DFT results

Crystal  Space group  Method  Result
rhombohedral Li3Sr8Cu2Si4I2Cl3  R-3m, no. 166  r²SCAN+rVV10  volume of the unit cell (hexagonal axes) 1769 Å³; number of formula units Z 3
orthorhombic Ga4AlPAs4  Imm2, no. 44  PBEsol  unit cell volume 443.9 Å³; number of atoms in the cell 20
Ce3O4Br  Cmcm  r²SCAN+U  unit cell volume 645.8 Å³; number of atoms in the cell 32
green phase BaY2CuO5  -  LDA  unit cell volume (Z = 4) 466.9 Å³